Formula	Space group	Functional	Result
orthorhombic perovskite HfSrO3	Pnma	DFT-PBEsol	cell volume V 268.3 Å³; number of atoms in the cell 20
AlGaRb2O4	I-4	WC	cell volume V 251.6 Å³; number of formula units Z 2; volume per atom 15.73 Å³
Co2FeMn	P4/mmm	DFT-PBEsol	cell volume V (Z = 1) 44.86 Å³
Ga8Te3Se3S2	Pm	DFT (LDA)	cell volume V (16 atoms) 397.6 Å³; volume per atom 24.85 Å³
L12 AgPt3	Pm-3m	DFT-r2SCAN	cell volume V 62.69 Å³; number of atoms in the cell 4
AgZnSc4Mg4	Cmmm	DFT-r2SCAN	cell volume V 433.1 Å³; number of formula units Z 2; volume per atom 21.65 Å³
Rb2HgNiF6	Fm-3m	r²SCAN+U	cell volume V (40 atoms) 633.2 Å³
NbTlNa2O4	I-42m	GAM	cell volume V 285.4 Å³; number of formula units Z 2
VTa2Si6	C222	revTPSS	cell volume V (18 atoms) 246.4 Å³
Ru2TaSc	Fm-3m	DFT-r2SCAN	cell volume V 253.4 Å³; number of formula units Z 4
Bi2Hg	P-3m1	HSEsol	cell volume V 92.81 Å³; number of formula units Z 1
Al2GaLuSe6	R3m	DFT-PBEsol	cell volume V (hexagonal axes) 727.1 Å³; number of formula units Z 3